First-principles data

With DFT (r2SCAN), we obtain for the (100) face of Hf₃O₃N₂ (Cmcm) (outermost layer Hf₃O₃N₂, subsurface Hf₃O₃N₂) a filled surface states above valence top of 0.41 eV and a tensile surface stress averaged over directions of 1.9 N/m.